Computed values

PET-OMat-S (machine-learned potential) run on AlZr2N [C2/m, #12] finished: cell volume (Z = 2) = 133.0 Å³
HSE run on AlPd8 [I4/mmm, #139] finished: volume of the unit cell = 264.7 Å³, number of formula units Z = 2
HSE run on chalcopyrite Ga2AsP [I-42d, #122] finished: unit cell volume (16 atoms) = 345.9 Å³
revPBE run on GaScN2 [R-3m, #166] finished: unit-cell volume (hexagonal axes, 12 atoms) = 130.6 Å³
r²SCAN run on NbMg2O3 [C2/m, #12] finished: volume of the conventional unit cell = 119.8 Å³, number of atoms in the cell = 12
r²SCAN run on CoFeNb2Zr2 [P42_12, #90] finished: unit-cell volume (12 atoms) = 200.7 Å³
PET-OMAD-S (machine-learned potential) run on Zn2SSe [F-43m, #216] finished: unit cell volume = 1328 Å³, number of formula units Z = 16, volume per atom = 20.75 Å³
GGA-PBE run on ThRuH3 [Pm-3m] finished: volume of the conventional unit cell (Z = 1) = 52.80 Å³, volume per atom = 10.56 Å³
GGA-PBE run on W finished: conventional cell volume (2 atoms) = 32.26 Å³, volume per atom = 16.13 Å³
GGA-PBEsol run on Ti2NiCoCa6O12 [R32, #155] finished: cell volume (hexagonal axes) = 770.8 Å³, number of formula units Z = 3
HISS run on Co3PtSi8 [Pm-3m] finished: cell volume V (Z = 1) = 155.3 Å³
SCAN run on Pd3Si [Pm-3m, #221] finished: conventional cell volume = 55.81 Å³, number of formula units Z = 1
GGA-PBEsol run on KYSSe [R3m] finished: unit cell volume (hexagonal axes, Z = 3) = 318.7 Å³, volume per atom = 26.56 Å³
rev-vdW-DF2 run on Sc2Si4O11 [P-1, #2] finished: unit cell volume (17 atoms) = 248.3 Å³
HSE run on AlZn2Pt3 [Cmmm, #65] finished: conventional cell volume (12 atoms) = 172.6 Å³, volume per atom = 14.38 Å³
r²SCAN run on Zr2TiNiSi4 [Pm] finished: unit cell volume (8 atoms) = 123.6 Å³
PET-OMat-S (machine-learned potential) run on SnPdTe2S2 [P2/m] finished: volume of the conventional unit cell (6 atoms) = 152.4 Å³
PET-OMat-S (machine-learned potential) run on MgCo4Ga3 [R-3m] finished: unit cell volume (hexagonal axes) = 293.6 Å³, number of atoms in the cell = 24
AM05 run on Ni4YGe [Cmmm, #65] finished: unit cell volume (12 atoms) = 162.3 Å³
r²SCAN run on NiLa2Ge6 [Cmce, #64] finished: volume of the unit cell = 1503 Å³, number of formula units Z = 8, volume per atom = 20.87 Å³
revPBE run on TmFeO3 [Pnma] finished: unit cell volume = 227.8 Å³, number of formula units Z = 4, volume per atom = 11.39 Å³
r²SCAN run on columbite TiO2 finished: cell volume V (Z = 4) = 122.6 Å³
AM05 run on Ta2O5 [C2/m, #12] (remark: doubtful: it relaxed to a cell whose proportions differ from the given one's by over 8%) finished: unit cell volume = 238.0 Å³, number of atoms in the cell = 14, volume per atom = 17.00 Å³
PET-MAD-S 1.6 (machine-learned potential) run on NbNaS2 [P6_3/mmc, #194] finished: unit cell volume (Z = 2) = 142.9 Å³